DFT results

Within r2SCAN, monoclinic B₂S₂O₉ (C2) (remark: signs depend on the cell's orientation) is found to have a nonlinear optical coefficient d16 of 0.97 pm/V, a nonlinear optical coefficient d23 of -0.84 pm/V, a nonlinear optical coefficient d14 of 0.49 pm/V and a nonlinear optical coefficient d22 of 0.06 pm/V.

Within r2SCAN, monoclinic TeSe₅ (C2) (remark: signs depend on the cell's orientation) is found to have a nonlinear optical coefficient d22 of 261 pm/V, a nonlinear optical coefficient d16 of -240 pm/V, a nonlinear optical coefficient d14 of -21.6 pm/V and a nonlinear optical coefficient d23 of 7.25 pm/V.